Calculated properties

| Crystal | Space group | Theory | Result |
|---|---|---|---|
| Hf4BN3 | #166 | r²SCAN | unit cell volume (hexagonal axes, 24 atoms) 292.1 Å³; volume per atom 12.17 Å³ |
| Cd4MgO5 | #87 | r²SCAN | volume of the unit cell 247.4 Å³; number of formula units Z 2 |